Computed values

AlAgSe₂ (P4₂/m), electrons | HSE06 + SOC | Seebeck coefficient (1e+18 cm⁻³ doping, 600 K) -521 μV K⁻¹ | Seebeck coefficient (1e+19 cm⁻³ doping, 600 K) -324 μV K⁻¹ | Seebeck coefficient (1e+20 cm⁻³ doping, 600 K) -142 μV K⁻¹ | Seebeck coefficient (1e+21 cm⁻³ doping, 600 K) -89 μV K⁻¹
NH4In(HPO3)2 (P63mc), electrons | r2SCAN + SOC | Seebeck coefficient (1e+18 cm⁻³ doping, 600 K) -566 μV K⁻¹ | Seebeck coefficient (1e+19 cm⁻³ doping, 600 K) -370 μV K⁻¹ | Seebeck coefficient (1e+20 cm⁻³ doping, 600 K) -187 μV K⁻¹ | Seebeck coefficient (1e+21 cm⁻³ doping, 600 K) -51 μV K⁻¹